Simulation summary

MgZr (P4/nmm) by r²SCAN → heat of formation -0.02 eV/atom
GaAl<sub>3</sub>BAs<sub>5</sub> (R3m), ordered R3m structure with 21% unlike-atom pairs by PET-MAD-S 1.6+D3(BJ) (machine-learned potential) → heat of formation -0.34 eV/atom